Calculated properties

compound; space group; theory; result
Cu2HgSiSe2S2; C2, No. 5; r2SCAN; "rigidity modulus 27.8 GPa; modulus of elasticity 74.0 GPa; Poisson coefficient 0.33; crystallographic density D_x 5.77 g cm⁻³; hydrostatic bulk modulus 72.7 GPa; universal anisotropic index 0.84"
Y4GeS3; I4/mmm, No. 139; r2SCAN; "rigidity modulus 59.0 GPa; modulus of elasticity 145 GPa; Poisson coefficient 0.23; crystallographic density D_x 4.88 g cm⁻³; hydrostatic bulk modulus 88.8 GPa; universal anisotropic index 0.79"
TaNb4C4; C2/m; r2SCAN; "rigidity modulus 165 GPa; modulus of elasticity 407 GPa"
Sr4BiSbO; I4mm; r2SCAN+rVV10; "rigidity modulus 28.5 GPa; modulus of elasticity 69.5 GPa; Poisson coefficient 0.22; crystallographic density D_x 5.36 g cm⁻³; hydrostatic bulk modulus 40.9 GPa; universal anisotropic index 0.24"
Ta-Rh compound TaRh5; Cmmm, No. 65; r2SCAN; "rigidity modulus 150 GPa; modulus of elasticity 381 GPa; Poisson coefficient 0.27; crystallographic density D_x 13.5 g cm⁻³; hydrostatic bulk modulus 277 GPa; universal anisotropic index 0.37"
CaYAuSe3; P21/m; r2SCAN; "rigidity modulus 22.0 GPa; modulus of elasticity 57.7 GPa; Poisson coefficient 0.31; crystallographic density D_x 6.32 g cm⁻³; hydrostatic bulk modulus 50.7 GPa; universal anisotropic index 1.6"
Mg3BiN; Pm-3m; r2SCAN; "rigidity modulus 62 GPa; modulus of elasticity 148 GPa"
C4H4Li2O6; Cc, No. 9; r2SCAN+rVV10; "rigidity modulus 16.5 GPa; modulus of elasticity 42.6 GPa; Poisson coefficient 0.29; crystallographic density D_x 1.88 g cm⁻³; hydrostatic bulk modulus 29.1 GPa; universal anisotropic index 1.4"